First-principles data

| crystal | symmetry | system | functional | temperature coefficient of the phonon-limited resistivity at room temperature (r2SCAN, with any spin-orbit correction) [% per K] |
|---|---|---|---|---|
| hexagonal Hf₃C₂Te | P6₃/mmc | spin-orbit: if heavy | Ziman's formula (on r2SCAN's electron-phonon coupling, with PBEsol's spin-orbit correction) | 0.419 |